First-principles data

formula & space group & theory & result \\
\hline
BaNi$_4$O$_8$ & R$\bar{3}$m & r2SCAN+U & cell volume V (hexagonal axes) 532.4 Å³; number of formula units Z 3 \\
Cs2TeI6 & Fm-3m & HSE & unit cell volume (Z = 4) 1721 Å³; volume per atom 47.81 Å³ \\
AlPaCl8 & I-4 & r²SCAN & cell volume (20 atoms) 586.2 Å³ \\
LuHgAlC2 & P-4m2 & PET-OMAD-S (machine-learned potential) & unit cell volume 79.93 Å³; number of formula units Z 1 \\
yttrium orthovanadate & Cmcm & TM & unit-cell volume (Z = 4) 353.4 Å³; volume per atom 14.72 Å³ \\
Ca$_4$Pt$_2$Au & R$\bar{3}$m & r²SCAN & volume of the conventional unit cell (hexagonal axes, 21 atoms) 515.8 Å³ \\
TaMo$_4$W & Amm2 & GGA-PBEsol & volume of the unit cell (12 atoms) 188.5 Å³ \\
Ca$_2$MnCoH$_8$ & Amm2 & GGA-PBEsol & cell volume (Z = 2) 198.2 Å³ \\
VW2MoS8 & P3m1 & PBE+D3(BJ) & conventional cell volume (12 atoms) 205.7 Å³ \\
alpha-Ti$_3$C$_2$Si & - & GGA-PBEsol & volume of the unit cell 140.9 Å³; number of atoms in the cell 12; volume per atom 11.74 Å³ \\
HfTa$_2$Nb$_2$ & C2/m & LDA & unit-cell volume (Z = 2) 177.5 Å³ \\
CaZr$_2$RuIn$_2$ & P4/mmm & r²SCAN & volume of the conventional unit cell 131.4 Å³; number of atoms in the cell 6 \\
RuPdSi & F-43m & LDA & cell volume 172.7 Å³; number of atoms in the cell 12; volume per atom 14.39 Å³ \\
iron tetraboride & Pnnm & r²SCAN & cell volume V (10 atoms) 71.10 Å³ \\
Be$_4$RuGe & F$\bar{4}$3m & MACE-MPA-0 (machine-learned potential) & unit cell volume 228.3 Å³; number of atoms in the cell 24 \\
BeMgGe2P4 & I-4 & PET-OMAD-S (machine-learned potential) & cell volume V 312.5 Å³; number of formula units Z 2; volume per atom 19.53 Å³ \\
WMoN$_2$ & P3m1 & r²SCAN & cell volume V 80.90 Å³; number of formula units Z 2; volume per atom 10.11 Å³ \\
MoCu$_2$ & R$\bar{3}$m & PET-MAD-S 1.6 (machine-learned potential) & cell volume (hexagonal axes) 118.0 Å³; number of formula units Z 3; volume per atom 13.11 Å³ \\
Lu$_2$PtHgSn$_2$ & R3m & HSE & conventional cell volume (hexagonal axes) 440.6 Å³; number of formula units Z 3 \\
Co$_5$Si$_3$ & Cmmm & GGA-PBEsol & cell volume V 164.0 Å³; number of atoms in the cell 16 \\
PbHg$_3$S$_2$Te$_2$ & Amm2 & LDA & unit cell volume 467.8 Å³; number of formula units Z 2 \\
Pt$_3$S & Cmcm & GGA-PBEsol & cell volume 254.0 Å³; number of atoms in the cell 16; volume per atom 15.87 Å³ \\
Pt$_2$Sn$_3$ & R$\bar{3}$c & PET-OMat-S (machine-learned potential) & cell volume V (hexagonal axes) 713.0 Å³; number of formula units Z 6; volume per atom 23.77 Å³ \\
vacancy-ordered double perovskite rubidium hexabromostannate & - & LDA & cell volume (36 atoms) 1101 Å³; volume per atom 30.58 Å³ \\
MnGe$_3$Te$_4$ & R$\bar{3}$m & GGA-PBEsol & cell volume V (hexagonal axes) 600.4 Å³; number of atoms in the cell 24; volume per atom 25.01 Å³ \\
Ca2PtScO6 & P21/c & r²SCAN & unit cell volume (Z = 2) 238.6 Å³ \\
Li4Co3Si & R32 & GGA-PBE & cell volume V (hexagonal axes) 609.1 Å³; number of atoms in the cell 48; volume per atom 12.69 Å³ \\
double perovskite Sr$_2$CaWO$_6$ & P2$_1$/c & r2SCANh & conventional cell volume (Z = 2) 275.6 Å³ \\
Cd$_3$HgS$_2$Te$_2$ & Pm & r²SCAN & unit cell volume 241.9 Å³; number of formula units Z 1; volume per atom 30.23 Å³ \\
AuMnS2 & P2/c & PET-OMat-S (machine-learned potential) & unit cell volume (8 atoms) 140.6 Å³ \\
indium tantalate & Cmmm & GGA-PBEsol & volume of the conventional unit cell 148.2 Å³; number of atoms in the cell 12 \\
CoZn5O6 & P3m1 & CHGNet 0.3.0 (machine-learned potential) & unit cell volume (12 atoms) 148.6 Å³ \\